DFT results

| Formula | Symmetry | System | Functional | Result | experiment |
|---|---|---|---|---|---|
| K2AlF5 (potassium pentafluoroaluminate) | No. 123 | - | DFT-r2SCAN | density 2.59 g/cm³; energy above competing phases 10 meV/atom; cohesive energy 4.73 eV/atom | K2AlF5 (K2AlF5-3, orthorhombic Pbcn): density 2.97 g/cm³ (single crystal, 293 K, X-ray density, single-crystal X-ray diffraction) |
| InGaAlN3 | No. 156 | under biaxial strain of -2.4% in the (0001) plane | DFT-PBEsol | transverse speed of sound in a polycrystal 3.732 km/s; elastic Debye temperature 544.4 K | - |